Computed values

Within r2SCAN shifted to the HSE06 gap, antiperovskite Ca$_{3}$BiN (space group Pm$\bar{3}$m, cubic) is found to have a direct optical absorption coefficient α at λ = 589 nm of 8.7 per μm and an ideal solar cell efficiency for a 0.5 μm thick absorber with direct absorption only of 30.9 %.

Within r2SCAN shifted to the HSE06 gap, cubic U(BH$_{4}$)$_{3}$ (space group Fm$\bar{3}$c, cubic) is found to have a direct optical absorption coefficient α at λ = 589 nm of 0.00 per μm and an ideal solar cell efficiency for a 0.5 μm thick absorber with direct absorption only of 14.1 %.

Tl2CuRhBr6 (space group Fm-3m) was studied in r2SCAN+rVV10 shifted to the HSE06 gap, where its direct optical absorption coefficient α at λ = 589 nm equals 9.1 per μm and its ideal solar cell efficiency for a 0.5 μm thick absorber with direct absorption only equals 13.2 %.

cubic BiMn$_{3}$O$_{8}$ (space group P4$_{3}$32, cubic) was studied in r2SCAN+U shifted to the HSE06 gap, where its direct optical absorption coefficient α at λ = 589 nm equals 0.53 per μm and its ideal solar cell efficiency for a 0.5 μm thick absorber with direct absorption only equals 13.6 %.

BaSbTe2F (space group P4/nmm) was studied in r2SCAN+rVV10 shifted to the HSE06 gap, where its direct optical absorption coefficient α at λ = 589 nm equals 45 per μm and its ideal solar cell efficiency for a 0.5 μm thick absorber with direct absorption only equals 4.0 %.

cubic Zr$_{3}$Ni$_{3}$As$_{4}$ (space group I$\bar{4}$3d, cubic) was studied in r2SCAN shifted to the HSE06 gap, where its direct optical absorption coefficient α at λ = 589 nm equals 63 per μm and its ideal solar cell efficiency for a 0.5 μm thick absorber with direct absorption only equals 27.0 %.

cubic LiNbOsGe (space group F$\bar{4}$3m, cubic) was studied in r2SCAN shifted to the HSE06 gap, where its direct optical absorption coefficient α at λ = 589 nm equals 21 per μm and its ideal solar cell efficiency for a 0.5 μm thick absorber with direct absorption only equals 7.2 %.

Within r2SCAN shifted to the HSE06 gap, cubic ordered ZnTe$_{0.125}$Se$_{0.875}$ (space group F$\bar{4}$3m, cubic) is found to have a direct optical absorption coefficient α at λ = 589 nm of 0.00 per μm and an ideal solar cell efficiency for a 0.5 μm thick absorber with direct absorption only of 18.2 %.

cubic FeGdBa₂O₆ (space group Fm3̄m, cubic) was studied in r2SCAN+U shifted to the HSE06 gap, where its direct optical absorption coefficient α at λ = 589 nm equals 11 per μm and its ideal solar cell efficiency for a 0.5 μm thick absorber with direct absorption only equals 22.0 %.

cubic CoZr$_{6}$Br$_{15}$ (space group Im$\bar{3}$m, cubic) was studied in r2SCAN+rVV10 shifted to the HSE06 gap, where its direct optical absorption coefficient α at λ = 589 nm equals 17 per μm and its ideal solar cell efficiency for a 0.5 μm thick absorber with direct absorption only equals 28.3 %.

CoSb3 (space group Im-3) was studied in r2SCAN shifted to the HSE06 gap, where its direct optical absorption coefficient α at λ = 589 nm equals 57 per μm and its ideal solar cell efficiency for a 0.5 μm thick absorber with direct absorption only equals 19.9 %.

triclinic C$_{20}$H$_{5}$F$_{5}$ (space group P$\bar{1}$, triclinic) was studied in r2SCAN+rVV10 shifted to the HSE06 gap, where its direct optical absorption coefficient α at λ = 589 nm equals 0.00 per μm and its ideal solar cell efficiency for a 0.5 μm thick absorber with direct absorption only equals 11.3 %.